DFT results

1. orthorhombic magnesium wolframate (Pbcn, orthorhombic): r²SCAN mean Bader charge on magnesium atoms 1.78 e, mean Bader charge on tungsten atoms 3.12 e, mean Bader charge on oxygen atoms -1.22 e
2. AlB2-type gadolinium disilicide: r²SCAN mean Bader charge on gadolinium atoms 1.46 e, mean Bader charge on silicon atoms -0.73 e
3. cubic HfTiRhIr (F4̄3m, cubic): r²SCAN mean Bader charge on hafnium atoms 1.71 e, mean Bader charge on titanium atoms 1.50 e, mean Bader charge on rhodium atoms -1.23 e, mean Bader charge on iridium atoms -1.98 e
4. SrRhIrSn2 (P4/nmm): r²SCAN mean Bader charge on strontium atoms 1.43 e, mean Bader charge on rhodium atoms -0.78 e, mean Bader charge on iridium atoms -1.49 e, mean Bader charge on tin atoms 0.42 e